{"formula": "eta-Ni2OTi4", "xc": "r²SCAN", "spin moment of Ti [μB]": 0.45, "spin moment of Ni [μB]": 0.41}
{"formula": "C14 TiCr2", "sg": "P63/mmc", "xc": "r²SCAN+D4", "spin moment of Ti [μB]": 0.00, "spin moment of Cr [μB]": 0.00}